Calculated properties

CuP$_{3}$Rb$_{2}$S$_{9}$ [P1, triclinic] was studied in DFT (r2SCAN), where its mass density equals 2.41 g/cm3, its ΔE vs. competing phases equals 34 meV per atom and its E$_{coh}$ equals 3.44 eV atom⁻¹.
Within r2SCAN+rVV10, 1T-HfS$_{2}$ [P-3m1, trigonal] is found to have an atomic volume of 22 Å3/atom.